| crystal | symmetry | theory | result |
|---|---|---|---|
| Mo2Re2S5Te3 | Pm | HSE06+D3(BJ) | volume of the conventional unit cell 223.9 Å³; number of atoms in the cell 12 |
| ilmenite NaBiO3 | - | rev-vdW-DF2 | cell volume V (hexagonal axes, Z = 6) 439.8 Å³ |
| Sn2Si3 | Imm2 | PET-OMAD-S (machine-learned potential) | cell volume V 505.6 Å³; number of formula units Z 4; volume per atom 25.28 Å³ |
| tetragonal CsCl2 | P42/nmc, tetragonal | r2SCAN | unit cell volume 479.8 Å³; number of atoms in the cell 12 |